## GdMg2Ir (No. 63)
r2SCAN results
surface energy of the most stable facet and termination: 0.77 J m⁻²
work function Φ for the most stable facet and termination: 3.10 eV

## Gd2AlGe6 (C2/m)
r2SCAN results
surface energy of the most stable facet and termination: 0.85 J m⁻²
work function Φ for the most stable facet and termination: 4.91 eV